Calculated properties

* Ti₄Mn₃Cu (space group Pmmm): r2SCAN meta-GGA energy above the ground-state hull 27 meV/atom, E_coh 4.15 eV per atom, DOS at the Fermi level 1.00 per eV per atom, Sommerfeld parameter γ from the bare DOS at EF 18.88 mJ/(mol K²), ρ 6.01 g/cm3
* CaPd4Bi12 (space group Im-3): r2SCAN+rVV10 energy above the ground-state hull 33 meV/atom, E_coh 3.21 eV per atom, DOS at the Fermi level 0.50 per eV per atom, Sommerfeld parameter γ from the bare DOS at EF 20.2 mJ/(mol K²), ρ 10.24 g/cm3, DFT+SOC formation energy -0.199 eV per atom
* ordered HfAs₀.₅P₀.₅ (space group P6₃/mmc): r2SCAN meta-GGA energy above the ground-state hull 0.0 meV/atom, E_coh 6.10 eV per atom, DOS at the Fermi level 0.23 per eV per atom, Sommerfeld parameter γ from the bare DOS at EF 1.10 mJ/(mol K²), ρ 10.27 g/cm3, DFT+SOC formation energy -1.352 eV per atom
* Y2Fe2Rh3B4 (space group Fmmm): r2SCAN meta-GGA energy above the ground-state hull 74 meV/atom, E_coh 5.91 eV per atom, DOS at the Fermi level 0.37 per eV per atom, Sommerfeld parameter γ from the bare DOS at EF 9.7 mJ/(mol K²), ρ 7.33 g/cm3
* ZrFe₅B₂ (space group Immm): r2SCAN meta-GGA energy above the ground-state hull 108 meV/atom, E_coh 5.46 eV per atom, DOS at the Fermi level 0.31 per eV per atom, Sommerfeld parameter γ from the bare DOS at EF 5.84 mJ/(mol K²), ρ 7.28 g/cm3
* SrZn2AlSi (space group Imm2): r2SCAN meta-GGA energy above the ground-state hull 0.0 meV/atom, E_coh 2.96 eV per atom, DOS at the Fermi level 0.22 per eV per atom, Sommerfeld parameter γ from the bare DOS at EF 2.60 mJ/(mol K²), ρ 4.65 g/cm3
* SrZn₇Al₅ (space group Imm2): r2SCAN meta-GGA energy above the ground-state hull 89 meV/atom, E_coh 2.40 eV per atom, DOS at the Fermi level 0.29 per eV per atom, Sommerfeld parameter γ from the bare DOS at EF 8.8 mJ/(mol K²), ρ 5.12 g/cm3
* HfCu3Zn (space group P21/m): r2SCAN meta-GGA energy above the ground-state hull 44 meV/atom, E_coh 4.05 eV per atom, DOS at the Fermi level 0.42 per eV per atom, Sommerfeld parameter γ from the bare DOS at EF 4.95 mJ/(mol K²), ρ 10.34 g/cm3, DFT+SOC formation energy -0.143 eV per atom
* La₂Sc₂O₅ (space group Imma): r2SCAN meta-GGA energy above the ground-state hull 88 meV/atom, E_coh 6.81 eV per atom, DOS at the Fermi level 0.04 per eV per atom, Sommerfeld parameter γ from the bare DOS at EF 0.90 mJ/(mol K²), ρ 5.68 g/cm3
* BaAu₅Ga₃ (space group Cmcm): r2SCAN meta-GGA energy above the ground-state hull 25 meV/atom, E_coh 3.53 eV per atom, DOS at the Fermi level 0.34 per eV per atom, Sommerfeld parameter γ from the bare DOS at EF 7.20 mJ/(mol K²), ρ 11.71 g/cm3, DFT+SOC formation energy -0.463 eV per atom
* MnSn₃Te₄ (space group Cmmm): r2SCAN+rVV10 energy above the ground-state hull 37 meV/atom, E_coh 3.30 eV per atom, DOS at the Fermi level 0.005 per eV per atom, Sommerfeld parameter γ from the bare DOS at EF 0.104 mJ/(mol K²), ρ 6.41 g/cm3, DFT+SOC formation energy -0.305 eV per atom
* LaRhPtP₂ (space group P4/nmm): r2SCAN meta-GGA energy above the ground-state hull 71 meV/atom, E_coh 5.55 eV per atom, DOS at the Fermi level 0.38 per eV per atom, Sommerfeld parameter γ from the bare DOS at EF 4.55 mJ/(mol K²), ρ 9.44 g/cm3, DFT+SOC formation energy -1.177 eV per atom
* SrMgPt₂Ga (space group I-4m2): r2SCAN meta-GGA energy above the ground-state hull 20 meV/atom, E_coh 4.44 eV per atom, DOS at the Fermi level 0.40 per eV per atom, Sommerfeld parameter γ from the bare DOS at EF 4.75 mJ/(mol K²), ρ 9.24 g/cm3, DFT+SOC formation energy -0.864 eV per atom
* CoNiPt₂ (space group P4/mmm): r2SCAN meta-GGA energy above the ground-state hull 7 meV/atom, E_coh 5.32 eV per atom, DOS at the Fermi level 0.99 per eV per atom, Sommerfeld parameter γ from the bare DOS at EF 9.36 mJ/(mol K²), ρ 15.95 g/cm3, DFT+SOC formation energy -0.125 eV per atom
* PdPt6B3 (space group P1): r2SCAN meta-GGA energy above the ground-state hull 67 meV/atom, E_coh 5.89 eV per atom, DOS at the Fermi level 0.37 per eV per atom, Sommerfeld parameter γ from the bare DOS at EF 8.8 mJ/(mol K²), ρ 15.98 g/cm3, DFT+SOC formation energy -0.179 eV per atom
* SrZrRh (space group P4/nmm): r2SCAN meta-GGA energy above the ground-state hull 103 meV/atom, E_coh 4.79 eV per atom, DOS at the Fermi level 1.07 per eV per atom, Sommerfeld parameter γ from the bare DOS at EF 7.59 mJ/(mol K²), ρ 5.77 g/cm3
* Fe2ZnGa (space group P4/mmm): r2SCAN meta-GGA energy above the ground-state hull 22 meV/atom, E_coh 3.48 eV per atom, DOS at the Fermi level 0.52 per eV per atom, Sommerfeld parameter γ from the bare DOS at EF 4.88 mJ/(mol K²), ρ 8.02 g/cm3
* YRhSi₂ (space group R-3m): r2SCAN meta-GGA energy above the ground-state hull 70 meV/atom, E_coh 5.67 eV per atom, DOS at the Fermi level 0.30 per eV per atom, Sommerfeld parameter γ from the bare DOS at EF 2.88 mJ/(mol K²), ρ 5.87 g/cm3
* Fe₅Ga₃ (space group Cmmm): r2SCAN meta-GGA energy above the ground-state hull 27 meV/atom, E_coh 4.07 eV per atom, DOS at the Fermi level 0.36 per eV per atom, Sommerfeld parameter γ from the bare DOS at EF 6.88 mJ/(mol K²), ρ 7.98 g/cm3
* La₃IrSn₃Ge₂ (space group P-62m): r2SCAN meta-GGA energy above the ground-state hull 98 meV/atom, E_coh 4.82 eV per atom, DOS at the Fermi level 0.59 per eV per atom, Sommerfeld parameter γ from the bare DOS at EF 12.42 mJ/(mol K²), ρ 8.13 g/cm3, DFT+SOC formation energy -0.763 eV per atom
* CsBa(O₂)₂ (space group I4₁/amd): r2SCAN meta-GGA energy above the ground-state hull 62 meV/atom, E_coh 3.81 eV per atom, DOS at the Fermi level 0.47 per eV per atom, Sommerfeld parameter γ from the bare DOS at EF 6.60 mJ/(mol K²), ρ 4.57 g/cm3
* Cs₃Y₂ThS₆ (space group C2/m): r2SCAN+rVV10 energy above the ground-state hull 17 meV/atom, E_coh 5.08 eV per atom, DOS at the Fermi level 0.32 per eV per atom, Sommerfeld parameter γ from the bare DOS at EF 9.0 mJ/(mol K²), ρ 4.76 g/cm3, DFT+SOC formation energy -2.099 eV per atom
* V₃As₂ (space group C2/m): r2SCAN meta-GGA energy above the ground-state hull 2 meV/atom, E_coh 4.56 eV per atom, DOS at the Fermi level 0.46 per eV per atom, Sommerfeld parameter γ from the bare DOS at EF 5.40 mJ/(mol K²), ρ 6.60 g/cm3
* YAgAu2Al2 (space group P-3m1): r2SCAN meta-GGA energy above the ground-state hull 45 meV/atom, E_coh 4.11 eV per atom, DOS at the Fermi level 0.40 per eV per atom, Sommerfeld parameter γ from the bare DOS at EF 5.58 mJ/(mol K²), ρ 9.38 g/cm3, DFT+SOC formation energy -0.634 eV per atom